Computed values

[r²SCAN+rVV10] GeSeS [Pmm2]: elastic stiffness C44 = 9.9 GPa, elastic stiffness C55 = 7.0 GPa, elastic stiffness C66 = 1.3 GPa